DFT results

With r2SCAN meta-GGA, we obtain for β-Si3N4 [P63/m] a constant-volume heat capacity at 50 K of 2.8 J/(mol K), a constant-volume heat capacity at 100 K of 16.8 J/(mol K), a constant-volume heat capacity at 200 K of 57.4 J/(mol K), a constant-volume heat capacity at 298 K of 91.0 J/(mol K), a constant-volume heat capacity at 600 K of 142.1 J/(mol K) and a constant-volume heat capacity at 1000 K of 161.7 J/(mol K). In the lab, it shows a heat capacity of 100 J/(mol K) (β).

Calculations on Y2Ni4Ga3Si [P-4m2] with r2SCAN meta-GGA yield a convex hull distance ΔE_hull of 48 meV atom⁻¹, a cohesive energy (E_coh) of 4.65 eV per atom, a total DOS at the Fermi energy of 0.51 per eV per atom, a bare electronic specific heat coefficient γ of 12.0 mJ/(mol K²) and a ρ of 6.88 g cm⁻³.

With r2SCAN meta-GGA, we obtain for Hf3Pt12In [P4/mmm, #123] a convex hull distance ΔE_hull of 0.0 meV atom⁻¹, a cohesive energy (E_coh) of 6.60 eV per atom, a total DOS at the Fermi energy of 0.29 per eV per atom, a bare electronic specific heat coefficient γ of 11.0 mJ/(mol K²), a ρ of 19.28 g cm⁻³ and a DFT+SOC formation energy of -0.967 eV per atom.

With PBEsol+DMFT, we obtain for Rh2NiSe6 [P-1, #2] an electronic specific-heat coefficient γ of 9.900 mJ/(mol K²).

With r2SCAN meta-GGA, we obtain for ZrTa3V8 [P3m1] a convex hull distance ΔE_hull of 33 meV atom⁻¹, a cohesive energy (E_coh) of 5.65 eV per atom, a total DOS at the Fermi energy of 1.16 per eV per atom, a bare electronic specific heat coefficient γ of 32.9 mJ/(mol K²), a ρ of 9.44 g cm⁻³ and a DFT+SOC formation energy of -0.073 eV per atom.

Calculations on amorphous Ni49Ta51 with r2SCAN meta-GGA (remark: a learned potential made the glass) yield a phonon entropy at 300 K of 4.28 k_B per atom and a ZPE of 29.2 meV atom⁻¹.

With r2SCAN meta-GGA, we obtain for the compound Pt3Sn a relative formation volume of -11.2 %, a formation energy (E_form) of -164.0 kJ/mol, a reaction energy for formation from competing phases of -34.8 kJ/mol, an elastic modulus of 179 GPa, a K of 222 GPa and a modulus of rigidity of 66 GPa.

With r2SCAN meta-GGA, we obtain for LaZrZn2 [P4/mmm, #123] a convex hull distance ΔE_hull of 54 meV atom⁻¹, a cohesive energy (E_coh) of 3.41 eV per atom, a total DOS at the Fermi energy of 0.71 per eV per atom, a bare electronic specific heat coefficient γ of 6.68 mJ/(mol K²) and a ρ of 6.83 g cm⁻³.

Calculations on amorphous Fe51Co34Ta15 with r2SCAN meta-GGA (remark: a learned potential made the glass; some cells are partly ordered) yield a phonon entropy at 300 K of 3.75 k_B per atom and a ZPE of 34.7 meV atom⁻¹.

With r2SCAN meta-GGA, we obtain for Ta4NiRh [I422, #97] a convex hull distance ΔE_hull of 42 meV atom⁻¹, a cohesive energy (E_coh) of 7.28 eV per atom, a total DOS at the Fermi energy of 0.77 per eV per atom, a bare electronic specific heat coefficient γ of 10.86 mJ/(mol K²), a ρ of 15.11 g cm⁻³ and a DFT+SOC formation energy of -0.306 eV per atom.

Calculations on TiAuZnSn [Pmmm, #47] with PBEsol+DMFT yield an electronic specific-heat coefficient γ of 5.080 mJ/(mol K²).

With PBEsol+DMFT, we obtain for TiCoNi2 [P4/mmm, #123] (-2% equibiaxial strain in (001)) an electronic specific-heat coefficient γ of 20.644 mJ/(mol K²).